Calculated properties

Crystal; Space group; Functional; Result
tetragonal Zr4InSn; P4/mcc; r2SCAN meta-GGA; "modulus of rigidity (G) 61.3 GPa; modulus of elasticity 154 GPa; negative ratio of transverse to axial strain 0.25; ρ 7.21 g/cm3; bulk modulus of elasticity 103 GPa; Ranganathan–Ostoja-Starzewski anisotropy index 0.38"
B2 AgCd; -; r2SCAN meta-GGA; "modulus of rigidity (G) 20 GPa; modulus of elasticity 55 GPa"